formula & symmetry & system & method & remark & result \\
\hline
YCuOSe & P4/nmm & - & DD-r2SCANH with spin-orbit coupling & - & offset of the lowest direct gap above the band gap computed with DD-r²SCANH 0.00 eV \\
Ca2MgS3 & No. 164 & - & r2SCAN meta-GGA & - & highest longitudinal-optic (LO) polar mode frequency 368 cm-1 \\
BaO6PoSn & No. 149 & - & r2SCAN meta-GGA & - & electron effective mass 0.63 m0 \\
In3BN3P & P3m1 & -1% biaxial strain in the (11-20) plane & N12 & without LO-TO splitting & ω_max(Γ) 964 cm-1 \\
Cr2Ni9W & No. 164 & - & DFT-LDA & - & total magnetic moment per atom 0.51 μB per atom \\
NiRhTe4 & No. 10 & - & r2SCAN+rVV10 & - & theoretical energy band gap 0.00 eV \\
CuGa3As2Te2 & P-4m2 & - & HSE06 hybrid DFT & - & theoretical widest band gap in the vicinity of the Fermi level 0.884 eV; theoretical energy of the lowest unoccupied state relative to the highest occupied state 0.884 eV \\
DyNdS3 & No. 62 & - & r2SCAN meta-GGA & - & volume per atom 22.7 Å3/atom \\